Task: estimate the r²SCAN result for BaMgSe2 (space group P4/mmm, no. 123).
Answer: volume of the conventional unit cell 120.3 Å³ and number of formula units Z 1

Q: What does PBEsol give for Ta2Nb3V (space group R-3m)?
A: The volume of the unit cell (hexagonal axes) is 310.1 Å³ and the number of formula units Z is 3.

Task: estimate the AM05 result for K3Ta2AsSe11 (space group Cc, no. 9).
Answer: cell volume V 1965 Å³, number of atoms in the cell 68 and volume per atom 28.90 Å³

Task: estimate the r²SCAN result for KLa2AlSe5 (space group I4/mcm).
Answer: unit cell volume (Z = 4) 995.0 Å³ and volume per atom 27.64 Å³

Task: estimate the LDA result for Sc2Ge2Te5 (space group P-3m1, no. 164).
Answer: cell volume (9 atoms) 244.2 Å³

Task: estimate the r²SCAN result for LaNiAl4Ge2 (space group R-3m).
Answer: cell volume V (hexagonal axes) 467.7 Å³ and number of formula units Z 3

Task: estimate the PET-OMat-S (machine-learned potential) result for W3InO9 (space group P6mm, no. 183).
Answer: unit cell volume 190.8 Å³ and number of formula units Z 1

Task: estimate the LDA result for MgScGaO4 (space group Imma, no. 74).
Answer: volume of the unit cell (Z = 4) 307.0 Å³ and volume per atom 10.96 Å³

Q: What does r²SCAN give for Rb2CuVO4 (space group Cmc21, no. 36)?
A: The conventional cell volume (32 atoms) is 553.0 Å³.

Q: What does r²SCAN give for Ag2CuSbTe4 (space group I-4)?
A: The unit cell volume (16 atoms) is 500.8 Å³.

Q: What does r²SCAN give for HfVMo2N2 (space group Amm2)?
A: The volume of the conventional unit cell is 151.0 Å³ and the number of formula units Z is 2.

Q: What does LDA give for Ag2Cu2PBr (space group P4mm, no. 99)?
A: The conventional cell volume (6 atoms) is 103.7 Å³.

Task: estimate the r²SCAN result for Nb2Mo8Mn (space group C2/m).
Answer: volume of the unit cell (22 atoms) 347.8 Å³

Q: What does r2SCAN+rVV10 give for Gd2CoSiI2 (space group P3m1)?
A: The conventional cell volume is 162.7 Å³ and the number of atoms in the cell is 6.

Task: estimate the PET-OMat-S (machine-learned potential) result for RuRhTi2 (space group P4/mmm).
Answer: unit-cell volume 59.07 Å³ and number of formula units Z 1

Q: What does PET-OMATPES (a learned potential that was trained on r2SCAN), at its own relaxed structure and not DFT's give for ferberite (ferrous tungstate)?
A: The cell volume V (Z = 2) is 129.7 Å³.

Task: estimate the PBEsol result for Sn3Ge2Si (space group Cm, no. 8).
Answer: unit-cell volume (12 atoms) 334.1 Å³ and volume per atom 27.84 Å³

Q: What does MACE-MPA-0 (machine-learned potential) give for Hf2Co3Ga (space group R-3m, no. 166)?
A: The conventional cell volume (hexagonal axes) is 252.9 Å³ and the number of formula units Z is 3.

Q: What does PBEsol give for Ba4Cu3 (space group C2/m, no. 12)?
A: The unit cell volume (Z = 2) is 495.5 Å³.

Task: estimate the PBEsol result for Na2LaSbTe4 (space group P2/m, no. 10).
Answer: cell volume V 258.3 Å³ and number of atoms in the cell 8

Q: What does N12 give for CoPt5Ni2 (space group I4/mmm, no. 139)?
A: The unit cell volume is 217.4 Å³ and the number of atoms in the cell is 16.

Q: What does SG4 give for MgGe2O5 (space group Cmcm)?
A: The cell volume V is 341.9 Å³ and the number of formula units Z is 4.

Task: estimate the r²SCAN result for MoCuAl4 (space group R-3m, no. 166).
Answer: volume of the unit cell (hexagonal axes, 18 atoms) 301.6 Å³

Q: What does r²SCAN give for SrPdGa3 (space group Cmcm, no. 63)?
A: The unit-cell volume is 403.0 Å³ and the number of atoms in the cell is 20.